DFT results

When ZrAlNi6 (P4/mmm) is calculated with MACE-MPA-0 (machine-learned potential) (remark: without LO-TO splitting), the ω_max(Γ) is 282 cm-1. We ran r²SCAN on Ba2TaO5 (Pnma) (remark: without LO-TO splitting) and found that its ω_max(Γ) is 795 cm-1. When Ba5Nb3O3F20 (P63/m) is calculated with r²SCAN (remark: without LO-TO splitting), the ω_max(Γ) is 912 cm-1. We ran GFN1-xTB (tight binding) on Pt3SnMoSe10 (P3m1) (remark: without LO-TO splitting) and found that its ω_max(Γ) is 236 cm-1. We ran r²SCAN on ε-Ti2N (P4_2/mnm) (remark: without LO-TO splitting) and found that its ω_max(Γ) is 642 cm-1. We ran r²SCAN on Na2S2O7 (P-1) (remark: without LO-TO splitting) and found that its ω_max(Γ) is 1299 cm-1. When SnGeSi (P3m1) is calculated with PET-OMat-S (machine-learned potential) (remark: without LO-TO splitting), the ω_max(Γ) is 390 cm-1. We ran HSE on Cd3Ga2 (P-3m1) (remark: without LO-TO splitting) and found that its ω_max(Γ) is 137 cm-1. We ran CHGNet 0.3.0 (machine-learned potential) on RuFeO3 (R3c) (remark: doubtful: it relaxed to a cell whose proportions differ from the given one's by over 8%; without LO-TO splitting) and found that its ω_max(Γ) is 714 cm-1. When Al2Ir3Mn (P-3m1) is calculated with PET-OMat-S (machine-learned potential) (remark: without LO-TO splitting), the ω_max(Γ) is 317 cm-1. We ran HSE06+D3 on ScHAt2 (P6_3/mmc) (in the unit cell of YHAt2) (remark: without LO-TO splitting) and found that its ω_max(Γ) is 860 cm-1. When PtTa (P4/nmm) is calculated with HSE (remark: without LO-TO splitting), the ω_max(Γ) is 191 cm-1. When BiSF (P3m1) is calculated with vdW-DF3-opt2 (remark: without LO-TO splitting), the ω_max(Γ) is 276 cm-1. When HoCsSiS4 (P2_12_12_1) is calculated with r2SCAN+rVV10 (remark: without LO-TO splitting), the ω_max(Γ) is 572 cm-1. When SrGa2Te2Se2 (Cccm) is calculated with r2SCAN+rVV10 (remark: without LO-TO splitting), the ω_max(Γ) is 268 cm-1. When TlZnAgPd (F-43m) is calculated with GGA-PBEsol (remark: without LO-TO splitting), the ω_max(Γ) is 134 cm-1.